Computed values

Task: estimate the r²SCAN result for La3Ta2P2N4 in I4/mmm.
Answer: wavelength (dip in reflectance) 420 nm and reflectance (dip in reflectance) 37 %

Task: estimate the r²SCAN result for CeSbN in P4/nmm.
Answer: wavelength (dip in reflectance) 670 nm and reflectance (dip in reflectance) 48 %

Q: What does r2SCAN+rVV10 give for FrAmS2 in R-3m?
A: The wavelength (dip in reflectance) is 400 nm and the reflectance (dip in reflectance) is 17 %.

Task: estimate the r²SCAN result for K2Ag in P6/mmm.
Answer: wavelength (dip in reflectance) 720 nm and reflectance (dip in reflectance) 37 %

Task: estimate the r²SCAN result for Sc6Ir5Cu in Cmmm.
Answer: wavelength (dip in reflectance) 400 nm and reflectance (dip in reflectance) 29 %

Task: estimate the r2SCAN+rVV10 result for La4Sb2N in I4/mmm.
Answer: wavelength (dip in reflectance) 700 nm and reflectance (dip in reflectance) 27 %

Task: estimate the r²SCAN result for SrMnAs2 in P4/nmm.
Answer: wavelength (dip in reflectance) 490 nm and reflectance (dip in reflectance) 30 %

Q: What does r²SCAN give for SrGa2Al4 in Cmmm?
A: The wavelength (dip in reflectance) is 620 nm and the reflectance (dip in reflectance) is 65 %.